crystal  symmetry  method  m_n* parallel to the (001) plane [m₀]  effective mass of electrons along the crystallographic c axis [m₀]
Cr3TeO8  P63mc  r2SCAN+U  4.8  14